Simulation summary

Mg3 S3 Se2 Zn2 (R3m)
functional: DFT (PBEsol)
unit cell volume (hexagonal axes): 675.7 Å³
number of formula units Z: 3
volume per atom: 22.52 Å³

gold tribromide (P-1)
functional: r2SCAN+D3(BJ)-ATM
unit cell volume: 249.8 Å³
number of atoms in the cell: 8

Ag1 Al1 S1 Te1 (I212121)
functional: r2SCAN+rVV10
unit cell volume: 403.4 Å³
number of formula units Z: 4

FeCr5S8 (P2/m)
functional: DFT (r2SCAN)
unit cell volume: 236.9 Å³
number of atoms in the cell: 14
volume per atom: 16.92 Å³

Li1 Na1 Te1 (P4/nmm)
functional: r2SCAN+rVV10
unit cell volume: 147.5 Å³
number of formula units Z: 2

Au2 Ba1 Cd1 Zn1 (F222)
functional: hybrid DFT (HSE06)
unit cell volume (Z = 4): 498.8 Å³

Co9 Ta2 W1 (P4/mmm)
functional: DFT (r2SCAN)
unit cell volume (12 atoms): 139.9 Å³
volume per atom: 11.66 Å³

Mo1 Rh2 (Cmcm)
functional: DFT-LDA
unit cell volume: 164.9 Å³
number of atoms in the cell: 12

HfRh6Sn (P4/mmm)
functional: PET-OMat-S (machine-learned potential)
unit cell volume (8 atoms): 123.3 Å³

Bi2 Se4 Sn1 Te1 (P1)
functional: DFT (PBEsol)
unit cell volume: 262.1 Å³
number of atoms in the cell: 8

Lu3Ga2Al3O12 garnet
functional: r2SCANh
unit cell volume (Z = 8): 1726 Å³

Bi1 Cu1 Te1 (P3m1)
functional: r2SCAN+D4
unit cell volume (3 atoms): 72.78 Å³
volume per atom: 24.26 Å³